When Ga₂Te₃ [Cc] is calculated with HSE06 + spin-orbit coupling, the undoped Seebeck coefficient (600 K) is -92 μV/K and the undoped Seebeck coefficient (900 K) is -127 μV/K.
We ran r²SCAN on SnAuEr [P6₃mc] and found that its elastic constant (C11) is 165 GPa, its elastic constant (C12) is 89.4 GPa, its elastic constant (C13) is 44.5 GPa, its elastic constant (C33) is 128 GPa and its elastic constant (C44) is 55.0 GPa.
We ran r2SCAN+rVV10 with HSE06 band edges on the tetragonal MgAs₄(100)/tetragonal BaTiO₃(110) heterojunction and found that its valence offset (film less substrate) is 2.77 eV and its conduction offset (film less substrate) is 0.893 eV.
We ran r²SCAN on ZnLiNa₃TeO₆ [C2] and found that its mean Bader charge (Na) is 0.87 e, its mean Bader charge (Li) is 0.90 e, its mean Bader charge (Zn) is 1.33 e, its mean Bader charge (Te) is 3.35 e and its mean Bader charge (O) is -1.36 e.
We ran r²SCAN on Rh₄La₃Ge₄ [Immm] and found that its elastic constant (C11) is 160 GPa, its elastic constant (C12) is 87.0 GPa, its elastic constant (C13) is 76.0 GPa, its elastic constant (C22) is 186 GPa, its elastic constant (C23) is 110 GPa and its elastic constant (C33) is 187 GPa.
When electrons in KHgSb [P63/mmc] is calculated with HSE06 + spin-orbit coupling, the Seebeck coefficient at 900 K (doping 1e+18 per cm³) is -136 μV/K, the Seebeck coefficient at 900 K (doping 1e+19 per cm³) is -179 μV/K and the Seebeck coefficient at 900 K (doping 1e+20 per cm³) is -105 μV/K.
We ran r2SCAN+rVV10 on SnScBa₂Se₅ [Cmc2₁] and found that its states at the Fermi level per eV per atom of its element (Ba 5d) is 0.069, its states at the Fermi level per eV per atom of its element (Sc 3d) is 0.22, its states at the Fermi level per eV per atom of its element (Sn 5s) is 0.79, its states at the Fermi level per eV per atom of its element (Sn 5p) is 0.18 and its states at the Fermi level per eV per atom of its element (Se 4p) is 0.31.
When CrY₂N [R3̄m] (biaxially strained by +3% in the (0001) plane, cell otherwise fixed) is calculated with r²SCAN (remark: without LO-TO splitting), the highest zone-center phonon is 325 cm-1.
When oxygen diffusing interstitially in fluorite-type CaF₂ (charge state -2) is calculated with RPA+ on r2SCAN's orbitals (remark: In r2SCAN a form with the displaced host atom further from the guest, or the host further rearranged, lies up to 0.1 eV below the lowest compact form; this method missed its lab check), the migration barrier (in all three dimensions) is 1.55 eV.
When the trigonal BaMg₂As₂(0001)/cubic K₂PdCl₆(111) heterojunction is calculated with r2SCAN+rVV10 with HSE06 band edges, the valence offset (film less substrate) is 1.62 eV and the conduction offset (film less substrate) is 1.06 eV.
We ran HSE on the point defect V(Ti) in O₆₆.₆₇Ti₃₃.₃₃ glass (mean across sites) (remark: this method failed its lab check; a learned potential made the glass) and found that its effective correlation energy U (charge -3) is -1.20 eV.
We ran r2SCAN+rVV10 on C₁₀H₁₃BrO₄S [P1̄] and found that its energy above hull is 228 meV/atom, its cohesive energy is 4.55 eV/atom and its density is 1.83 g/cm³.